Q: What does DFT-PBEsol give for the (11-20) face of KCrS2 (space group P-3m1) (film 3.6 angstroms in thickness)?
A: The work function Φ is 3.3 eV.

Q: What does DFT-r2SCAN give for PtS (space group P42/m)?
A: The vibrational Helmholtz free energy at 50 K is 45 meV/atom, the vibrational Helmholtz free energy at 100 K is 42 meV/atom, the vibrational Helmholtz free energy at 200 K is 27 meV/atom, the vibrational Helmholtz free energy at 298 K is 3 meV/atom, the vibrational Helmholtz free energy at 600 K is -111 meV/atom and the vibrational Helmholtz free energy at 1000 K is -319 meV/atom.

Q: What does DFT-r2SCAN give for Na2ZnSnSeS3 (space group Cm)?
A: The direction-averaged optical dielectric constant is 4.415 and the orientationally averaged refractive index in the long-wavelength limit is 2.101.

Task: estimate the sX-LDA result for K2Na2PoTe (space group P4/nmm) (2/2 SL).
Answer: median of the optical transition energies 4.551 eV

Task: estimate the r2SCAN+rVV10 with HSE06 band edges result for a fluorine dopant on a selenium site in SiSe2 (space group P21/c) (Wyckoff 4e, x = 0.01, y = 0.05, z = 0.75).
Answer: number of unpaired electrons in the +1 charge state 0.00, number of unpaired electrons in the 0 charge state 1 and number of unpaired electrons in the -1 charge state 0.00

Q: What does DFT-r2SCAN give for Rb2Sn(IO3)6 (space group R-3)?
A: The energy above the hull (EAH) is 0.0 meV/atom, the cohesive energy is 3.09 eV per atom, the mass density is 5.02 g/cc and the formation enthalpy with spin-orbit coupling is -0.722 eV per atom.

Task: estimate the DFT-PBEsol result for L10 NiPd (space group P4/mmm).
Answer: magnetic moment per atom 0.5 μB per atom

Task: estimate the r2SCAN+U result for Mn4OF8 (space group Cc).
Answer: ΔHf -2.7 eV per atom

Q: What does DFT-r2SCAN give for Au3Sb (space group Cmcm)?
A: The ρλ figure of merit along the worst transport axis is 17.0 ×10⁻¹⁶ Ω m².

Q: What does r2SCAN+D3(BJ) give for the (0 0 1) face of LiTiSi2O6 (space group C2/c) (film 5.0 angstroms in thickness)?
A: The max. atomic spin moment ms is 0.137 μB.

Task: estimate the DFT-HSE06 result for KUOS2 (space group P21/m).
Answer: magnitude of the largest U magnetic moment within atomic spheres 0.80 μB

Q: What does HSE06 + spin-orbit coupling give for Ba3AlP3 (space group Cmce)?
A: The intrinsic Seebeck coefficient at 900 K with DOS scattering is -623 uV/K.